DFT results

crystal  space group  system  experimental value  method  result
Ca2CuGe6  Amm2, No. 38  -  -  DFT (r2SCAN)  unscreened Drude ħω_p 5.09 eV; lowest of the three principal unscreened plasma energies 1.58 eV; first (lowest) plasmon energy 15.00 eV; LSPR quality factor −ε′/ε″ (λ = 633 nm) 0.24; solar energy absorption of an opaque layer 35 %
CaYAuGa  P4mm, No. 99  -  -  DFT (r2SCAN)  average Ca Bader charge 1.36 e; average Y Bader charge 1.63 e; average Au Bader charge -1.64 e; average Ga Bader charge -1.34 e
CsLa4Zn2GeAsO5  P21/m, No. 11  (0 0 1) slab  -  DFT (r2SCAN)  E_vac − E_F 1.6 eV
Ba4Bi3ScO12  Im-3m  -  -  DFT (r2SCAN)  magnitude of the Bi quadrupole coupling constant 136 MHz; highest nuclear quadrupole resonance frequency of bismuth 22.6 MHz; principal EFG component V_zz at the Sc site 0.00 ×10²¹ V/m²
P63mc CdS(10-10) on I-42m Ag2ZnSnS4(103)  -  -  -  r2SCAN+rVV10  ideal work of separation (W_sep) 0.584 J/m2; shortest interatomic distance across the interface 2.32 angstrom; interfacial dipole shift -0.0740 eV
Na2MnSn2S6  C2/m  -  -  DFT (r2SCAN)  effective mass of holes in the a direction 1.6 m_0; b-axis hole effective mass 4.5 m_0
ZnTe  P-3m1  -  ZnTe (F-43m): refractive index 3.1 (single crystal, at 590 nm); ZnTe (zincblende, F-43m): electronic permittivity 7.3  r2SCAN+rVV10 shifted to the HSE06 gap  refractive index n (λ → ∞) 2.76; high-frequency dielectric constant 7.59; refractive index at 589 nm 3.03; birefringence in the long-wavelength limit 0.088; birefringence (λ = 589 nm) 0.176; threshold energy for direct absorption of 1 per micrometer 2.67 eV
Mg2Pb2Se3Te  Cm, No. 8  -  -  PET-OMAD-S (machine-learned potential)  min. optical phonon freq. at Γ (imag. as negative) 48.12 cm-1